Simulation summary

tetragonal SrPd2Ge2 [I4/mmm] by SG4 → cell volume 193.9 Å³, number of formula units Z 2
tetragonal LaIrAl6 [P4/mmm] by r2SCAN → cell volume 155.1 Å³, number of atoms in the cell 8